With r²SCAN, we obtain for Na3AuIn2 in Fd-3m an Eliashberg coupling constant λ of 0.50, a partial λ of the lowest three phonon branches relative to λ_tot of 12 %, a superconducting transition temperature of 0.61 K, a T_c^aniso of 0.66 K, a critical temperature T_c estimated with McMillan's equation of 0.72 K and a critical temperature T_c estimated with the Allen–Dynes equation of 0.73 K.

Calculations on RhScSi in Pnma, orthorhombic with r²SCAN yield an Eliashberg coupling constant λ of 0.28, a partial λ of the lowest three phonon branches relative to λ_tot of 18 %, a superconducting transition temperature of 0.00 K, a T_c^aniso of 0.00 K, an electronic specific heat coefficient γ including electron-phonon enhancement of 3.1 mJ/(K² mol of formula units) and a density of states at the Fermi level for both spins of 0.34 per eV per atom.

Calculations on Zr2CuSb3 in P-4m2 with PBEsol+SOC yield an Eliashberg coupling constant λ of 0.43, a partial λ of the lowest three phonon branches relative to λ_tot of 34 %, a superconducting transition temperature of 0.39 K, a T_c^aniso of 0.43 K, a critical temperature T_c estimated with McMillan's equation of 0.45 K and a critical temperature T_c estimated with the Allen–Dynes equation of 0.46 K.

With r²SCAN, we obtain for Mo3W in R-3m, rhombohedral an Eliashberg coupling constant λ of 0.37, a partial λ of the lowest three phonon branches relative to λ_tot of 23 %, a superconducting transition temperature of 0.23 K, a T_c^aniso of 0.36 K, a critical temperature T_c estimated with McMillan's equation of 0.26 K and a critical temperature T_c estimated with the Allen–Dynes equation of 0.26 K.

Calculations on Er3Ga2Ni6 in Im-3m, cubic with r²SCAN yield an Eliashberg coupling constant λ of 0.44, a partial λ of the lowest three phonon branches relative to λ_tot of 4 %, a superconducting transition temperature neglecting 4f magnetic moments of 0.54 K, a superconducting transition temperature from an anisotropic calculation without 4f moments of 0.80 K, a superconducting transition temperature from the McMillan equation without 4f moments of 0.60 K and an Allen–Dynes T_c neglecting 4f magnetic moments of 0.61 K.

With GGA-PBEsol, we obtain for AlMnPt in P63/mmc, hexagonal a minority-spin electron-phonon coupling constant λ of 0.63 and a minority-spin transport electron-phonon coupling constant of 0.66.

As measured, YS (Fm-3m) has a superconducting temperature of 2.8 K (single crystal, approximate value, low temperature specific heat). With r²SCAN, we obtain for NaCl-type yttrium monosulphide an Eliashberg coupling constant λ of 0.71, a partial λ of the lowest three phonon branches relative to λ_tot of 85 %, a superconducting transition temperature of 4.4 K, a T_c^aniso of 4.9 K, a critical temperature T_c estimated with McMillan's equation of 4.7 K and a critical temperature T_c estimated with the Allen–Dynes equation of 4.9 K.

With r²SCAN, we obtain for Sc2GaN in R-3m an Eliashberg coupling constant λ of 0.51, a partial λ of the lowest three phonon branches relative to λ_tot of 59 %, a superconducting transition temperature of 1.1 K, a T_c^aniso of 1.9 K, a critical temperature T_c estimated with McMillan's equation of 1.5 K and a critical temperature T_c estimated with the Allen–Dynes equation of 1.5 K.